First-principles data

Compound	Space group	Theory	Remark	Result
B1 lithium chloride	-	optB86b-vdW	-	unit cell volume (Z = 4) 132.3 Å³; volume per atom 16.54 Å³
W$_2$Nb$_2$VCr$_3$C$_6$	Pm	DFT-PBEsol	-	cell volume 143.5 Å³; number of formula units Z 1; volume per atom 10.25 Å³
Al$_5$InN$_6$	P31m	RPBE	-	cell volume (Z = 1) 139.2 Å³
PbSnO$_2$S	P4/mmm	MACE-MPA-0 (machine-learned potential)	-	unit cell volume 89.22 Å³; number of formula units Z 1; volume per atom 17.84 Å³
Ru2Co11NiZn2	I4/mmm	MACE-MPA-0 (machine-learned potential)	-	volume of the unit cell 375.0 Å³; number of atoms in the cell 32; volume per atom 11.72 Å³
Co$_4$Pd$_4$PtNi$_4$	I4/m	EAM (force field)	-	unit cell volume (Z = 2) 328.0 Å³
LiAg$_3$I$_4$	I-42m	optB88-vdW	-	cell volume V 576.2 Å³; number of formula units Z 2
CsGeTlCl$_6$	P312	DFT (r2SCAN)	-	volume of the conventional unit cell 319.5 Å³; number of formula units Z 1; volume per atom 35.50 Å³
TiPb$_2$C$_3$	P3m1	DFT-PBE	-	unit cell volume (Z = 1) 103.3 Å³; volume per atom 17.22 Å³
Rb$_2$NiCl$_7$	C2/c	r2SCAN+U+rVV10	-	cell volume 1103 Å³; number of formula units Z 4
Ru2Ga	P21/m	DFT (r2SCAN)	-	cell volume V 81.29 Å³; number of atoms in the cell 6
In3GaSeS3	Pm	hybrid DFT (HSE06)	-	unit cell volume 206.0 Å³; number of atoms in the cell 8; volume per atom 25.75 Å³
K$_2$SrAu$_4$	R-3m	r2SCAN+rVV10	-	cell volume V (hexagonal axes, Z = 3) 704.3 Å³
Ti3Co4Cu	R-3m	DFT (r2SCAN)	-	unit cell volume (hexagonal axes, Z = 3) 300.0 Å³
PbFCl-type PbFI	-	SevenNet-0 (machine-learned potential)	doubtful: it relaxed to a cell whose proportions differ from the given one's by over 8%	cell volume V (Z = 2) 186.0 Å³
NiCo$_4$	I4/m	BEEF-vdW	-	unit-cell volume 109.9 Å³; number of formula units Z 2; volume per atom 10.99 Å³
Sc2Pd3Au4	C2/m	DFT-PBEsol	-	unit-cell volume 295.9 Å³; number of formula units Z 2
MnFe$_4$Pt$_2$Pd$_3$	Pm	PET-OMat-S (machine-learned potential)	-	unit cell volume (10 atoms) 141.0 Å³
Be$_2$PH	Pm	DFT (r2SCAN)	-	unit cell volume (8 atoms) 88.56 Å³; volume per atom 11.07 Å³
Ca$_2$MgSn$_8$	P4/mmm	DFT (r2SCAN)	-	unit cell volume 297.2 Å³; number of atoms in the cell 11
W5Si3	I4/mcm	DFT (r2SCAN)	-	cell volume V (Z = 4) 457.0 Å³
PdNiP	P-62m	DFT (r2SCAN)	-	volume of the conventional unit cell (9 atoms) 112.3 Å³; volume per atom 12.47 Å³
AcCd$_5$	P6/mmm	DFT (r2SCAN)	-	cell volume (Z = 1) 151.0 Å³
ordered TaSe$_{1.25}$S$_{0.75}$	Cm	rVV10	-	volume of the unit cell 533.5 Å³; number of atoms in the cell 24
lanthanum diantimonide (LaSb$_2$)	I4/mmm	DFT-PBE	-	unit cell volume 207.4 Å³; number of formula units Z 2
Mn$_3$Ga	P-6m2	PET-OMat-S (machine-learned potential)	-	cell volume V 47.01 Å³; number of atoms in the cell 4
In$_2$SnO$_5$	P1	r2SCAN+rVV10	-	unit cell volume (24 atoms) 296.2 Å³
Fe4GaPb	Amm2	DFT (r2SCAN)	-	conventional cell volume (36 atoms) 586.4 Å³; volume per atom 16.29 Å³
BaSrCu2S3	P21	DFT (r2SCAN)	-	cell volume (14 atoms) 318.2 Å³
K$_3$TaMn$_2$P$_4$	Cm	r2SCAN+rVV10	-	volume of the conventional unit cell 501.0 Å³; number of formula units Z 2
Ba2Au2Ge15	I-4	DFT (r2SCAN)	-	cell volume 1933 Å³; number of atoms in the cell 76; volume per atom 25.44 Å³
BaCa3La2N4	Pm	vdW-DF2	-	volume of the conventional unit cell 246.6 Å³; number of formula units Z 1